Computed values

Ni2Pd2Au3In2 (space group Cm)
functional: DFT (r2SCAN)
density of states within about 0.4 eV of the Fermi energy: 0.536 states/eV per atom
Voigt–Reuss–Hill shear modulus: 32.70 GPa
Hill-averaged Young's modulus: 91.63 GPa
ΔE_mix vs. C2/m Pd₄Au₃In₂ and C2/m Ni₄Au₃In₂: 25.56 meV atom⁻¹
isotropic Poisson ratio (VRH): 0.401
longitudinal wave speed cL in a polycrystal: 3.849 km s⁻¹

YPtSb (space group F-43m)
functional: DFT (r2SCAN)
ρ: 9.44 g cm⁻³
energy above the lowest-energy combination of other phases: -173 meV atom⁻¹
atomization energy per atom: 5.47 eV/atom

BaNa₂SiTe₄ (space group I4̄2m)
functional: SCAN
formation enthalpy: -0.98 eV/atom

Zr₃CuN (space group Pmmm)
functional: MACE-MPA-0 (machine-learned potential)
lowest zone-centre optic mode frequency (negative when imaginary): 58.41 1/cm

SnGaRbF₆ (space group P3)
functional: DFT (r2SCAN)
splitting of the top two valence bands: 1.86 eV

Ba4As2Se (space group Fd-3m)
functional: r2SCAN+rVV10
5p orbital population per Ba atom (occupied states): 6.0
occupied Ba 5p band centre relative to the VBM: -12.77 eV
4s orbital population per As atom (occupied states): 1.8
occupied As 4s band centre relative to the VBM: -8.28 eV
4p orbital population per As atom (occupied states): 5.0
occupied As 4p band centre relative to the VBM: -0.33 eV

CoC₆O₂N₆H₈ (space group C2/m)
functional: r2SCAN+rVV10
percent expansion of the a axis for 1% volume expansion: 0.71
Δb/b (%) per 1% ΔV/V: 0.08
percentage change in lattice constant c for a volume change of 1%: 0.32

MoWS₃Te (space group R3m), neutral Mo self-interstitial (Moᵢ), 24-atom cell
functional: hybrid DFT (HSE06)
theoretical occupied-unoccupied gap: 0.016 eV

Al₄GaN₅ (space group I4/m), -4.5% uniaxial strain along [100]
functional: hybrid DFT (HSE06)
c: 4.138 Å
ρ: 4.974 g cm⁻³
average nearest-neighbor distance: 1.937 Å
minimum distance from Al to its nearest neighbors: 1.919 Å
distance from Al to its farthest first-shell neighbor: 2.069 Å
mean lateral strain ε_lat: 1.339 %

CsCuZrSe3 (space group Cmcm)
functional: HSE06+SOC
intrinsic Scc(600 K): 843 uV/K
intrinsic Scc(900 K): 602 uV/K

amorphous Co₅₈Fe₁₅B₂₇ (at.%)
functional: DFT (r2SCAN)
remark: a learned potential made the glass
mass density: 7.948 g cm⁻³
mean coordination number: 12.085
average distance between bonded atoms: 2.381 Å
formation energy: -0.013 eV/atom

Ga₂Pd₄FeMg (space group P4/mmm)
functional: DFT (r2SCAN)
elastic stiffness C11: 226 GPa
elastic stiffness C12: 81.6 GPa
elastic stiffness C13: 146 GPa
elastic stiffness C33: 150 GPa
elastic stiffness C44: 67.5 GPa
elastic stiffness C66: 9.6 GPa

Zn₅Ho (space group P6₃/mmc)
functional: DFT (r2SCAN)
Zn–Zn nearest-neighbor distance: 2.45 Å
closest Ho–Zn contact distance: 3.02 Å

NdGa₃B₄O₁₂ (space group R32), vacant O site (Va(O)), site 18f at 0.03 0.22 0.19
functional: r2SCAN with HSE06 band edges
zero-phonon line (ZPL) for hole capture at q = -2: 5.04 eV
relaxation energy for hole capture in charge state -2: 1.85 eV
average vibrational quantum for hole capture by a center of charge -2: 68 meV
lower-bound estimate of the Huang–Rhys parameter S for hole trapping in charge state -2: 27.3
classical hole capture barrier (q = -2): 1.37 eV
peak emission energy Eem for hole capture at charge -2 (if radiative): 3.19 eV

Tc₂La₂O₉ (space group P1̄)
functional: hybrid DFT (HSE06)
theoretical VBM–CBM gap: 1.01 eV

V₃MgO₇ (space group Pnma)
functional: r2SCAN+U
3d orbital population per V atom (occupied states): 3.0
occupied V 3d band centre relative to the VBM: -3.45 eV
2p orbital population per O atom (occupied states): 4.9
occupied O 2p band centre relative to the VBM: -3.99 eV